First-principles data

Crystal & Space group & Case & Method & Result \\
\hline
hexagonal LiCaAs & P6$_{3}$/mmc & - & PET-OMat-S (machine-learned potential) & elastic constant C44 38.63 GPa; Poisson's ratio (Hill average) 0.177; longitudinal speed of sound in a polycrystal 5.426 km/s; transverse speed of sound in a polycrystal 3.397 km/s; elastic Debye temperature 404.2 K \\
cubic Fe$_{2}$NiGa & F$\bar{4}$3m & - & PBEsol+DMFT & largest lasting moment of a d shell in the paramagnet 2.422 μB; largest instantaneous moment of a d shell 2.673 μB \\
In4GeSb2Po & I-42m & - & HSE06 hybrid DFT & calculated band gap 0.00 eV \\
MnInAlS4 & I-4 & at 300 K & r2SCAN meta-GGA & median free path (heat carriers) 130 nm; median speed (heat carriers) 2.4 km/s; median lifetime (heat carriers) 46 ps \\
MgZn4S3Te2 & R3m & - & DFT (PBEsol) & energy of formation -0.63 eV per atom \\
Cu4In3Sn3 & P3m1 & on the lattice of Au4In3Sn3 & DFT (PBEsol) & calculated band gap 0.00 eV \\
monoclinic UPu$_{5}$P$_{6}$ & C2/m & - & r2SCAN meta-GGA & nearest neighbours (U–P) 2.82 Å; nearest neighbours (Pu–P) 2.86 Å \\
orthorhombic MgIn$_{4}$ON$_{4}$ & Cmc2$_{1}$ & - & r²SCAN+rVV10 & volume 14.8 Å³ per atom \\